Simulation summary

Al4Ga2PdCa (P4/mmm) / DFT (r2SCAN) / resistivity–mean free path product along the worst axis 19.9 ×10⁻¹⁶ Ω m²
Sn2Hf3ScC2 (P3m1) / DFT (r2SCAN) / resistivity–mean free path product along the worst axis 31.1 ×10⁻¹⁶ Ω m²
SnLaCa (I4/mmm) / DFT (r2SCAN) / resistivity–mean free path product along the worst axis 174 ×10⁻¹⁶ Ω m²
Hf2Zn2Al (P4/mbm) / DFT (r2SCAN) / resistivity–mean free path product along the worst axis 22.9 ×10⁻¹⁶ Ω m²
Ga6Mg6Ca (Immm) / DFT (r2SCAN) / resistivity–mean free path product along the worst axis 20.8 ×10⁻¹⁶ Ω m²
Ta2Rh5Ge (Pbam) / DFT (r2SCAN) / resistivity–mean free path product along the worst axis 19.6 ×10⁻¹⁶ Ω m²
Ga3Pd2La3 (P-62m) / DFT (r2SCAN) / resistivity–mean free path product along the worst axis 24.8 ×10⁻¹⁶ Ω m²
Cu7La3Si4 (C2/m) / DFT (r2SCAN) / resistivity–mean free path product along the worst axis 47.4 ×10⁻¹⁶ Ω m²
Hf4SnC3 (P63/mmc) / DFT (r2SCAN) / resistivity–mean free path product along the worst axis 19.2 ×10⁻¹⁶ Ω m²
Fe5MoTa6 (Cmmm) / DFT (r2SCAN) / resistivity–mean free path product along the worst axis 17.1 ×10⁻¹⁶ Ω m² / transport spin polarization 21 %
Pd5FeSe (P4/mmm) / DFT (r2SCAN) / resistivity–mean free path product along the worst axis 32.4 ×10⁻¹⁶ Ω m²
Cr14MoV (Cmmm) / DFT (r2SCAN) / resistivity–mean free path product along the worst axis 28.7 ×10⁻¹⁶ Ω m² / transport spin polarization -3 %
RhMnP (Pnma) / DFT (r2SCAN) / resistivity–mean free path product along the worst axis 30.4 ×10⁻¹⁶ Ω m² / transport spin polarization 39 %
RuCrO4 (Cmmm) / r²SCAN+U / resistivity–mean free path product along the worst axis 25.1 ×10⁻¹⁶ Ω m² / transport spin polarization 67 %
Ti4RuZn3 (P4/mmm) / DFT (r2SCAN) / resistivity–mean free path product along the worst axis 40.0 ×10⁻¹⁶ Ω m²
Zn2Au6Ag (C2/m) / DFT (r2SCAN) / resistivity–mean free path product along the worst axis 12.4 ×10⁻¹⁶ Ω m²
LaMg9Pd3 (C2/m) / DFT (r2SCAN) / resistivity–mean free path product along the worst axis 21.0 ×10⁻¹⁶ Ω m²
TaNb2Ga (P4/mmm) / DFT (r2SCAN) / resistivity–mean free path product along the worst axis 19.7 ×10⁻¹⁶ Ω m²
V2Ti2C3 (C2/m) / DFT (r2SCAN) / resistivity–mean free path product along the worst axis 23.9 ×10⁻¹⁶ Ω m²
TaPt4Zn3 (P4/mmm) / DFT (r2SCAN) / resistivity–mean free path product along the worst axis 12.5 ×10⁻¹⁶ Ω m²
AlAu6Ba (R-3m) / DFT (r2SCAN) / resistivity–mean free path product along the worst axis 81.2 ×10⁻¹⁶ Ω m²
Ga2Ni3Mn (P4/mmm) / DFT (r2SCAN) / resistivity–mean free path product along the worst axis 32.4 ×10⁻¹⁶ Ω m²
InAu4Sb (P2/c) / DFT (r2SCAN) / resistivity–mean free path product along the worst axis 18.3 ×10⁻¹⁶ Ω m²
Zn12Pd3Ni (P4/mmm) / DFT (r2SCAN) / resistivity–mean free path product along the worst axis 8.84 ×10⁻¹⁶ Ω m²
TiZrB4 (Immm) / DFT (r2SCAN) / resistivity–mean free path product along the worst axis 25.0 ×10⁻¹⁶ Ω m²
Zn3Cu2Ti3 (Immm) / DFT (r2SCAN) / resistivity–mean free path product along the worst axis 32.8 ×10⁻¹⁶ Ω m²
In2Cu4TiMg (P4/mmm) / DFT (r2SCAN) / resistivity–mean free path product along the worst axis 32.5 ×10⁻¹⁶ Ω m²
AgZr6Te2 (P-62m) / DFT (r2SCAN) / resistivity–mean free path product along the worst axis 89.5 ×10⁻¹⁶ Ω m²
InPt2Mg3La3 (P-62m) / DFT (r2SCAN) / resistivity–mean free path product along the worst axis 39.0 ×10⁻¹⁶ Ω m²
AlIr5 (Cmmm) / DFT (r2SCAN) / resistivity–mean free path product along the worst axis 16.0 ×10⁻¹⁶ Ω m²
NbHfCa2As4 (P2/m) / DFT (r2SCAN) / resistivity–mean free path product along the worst axis 51.0 ×10⁻¹⁶ Ω m²
Ga2Cu4Ba3 (C2/m) / DFT (r2SCAN) / resistivity–mean free path product along the worst axis 52.3 ×10⁻¹⁶ Ω m²